Calculated properties

crystal; space group; theory; result
Hf2CAs; P63/mmc; r2SCAN; "density ρ 11.66 g/cm³; energy relative to the most stable decomposition products 20 meV/atom; atomisation energy per atom 6.95 eV/atom; Fermi-level density of states 0.45 per eV per atom"
Li5BrCl4; C2/m; r2SCAN; "mean atoms-in-molecules (AIM) charge on Li 0.91 e; mean atoms-in-molecules (AIM) charge on Br -0.89 e; mean atoms-in-molecules (AIM) charge on Cl -0.92 e"